CsRb2As in #225 by AFQMC on the volume (with the RPA's size correction) -> volume by AFQMC 38.01 Å³ per atom, correction by AFQMC to the volume -2.9 %, bulk modulus by AFQMC 13 GPa